Computed values

Within PBEsol, orthorhombic titanium monosilicide (TiSi) (space group Cmcm, no. 63) is found to have a cell volume (Z = 4) of 116.1 Å³.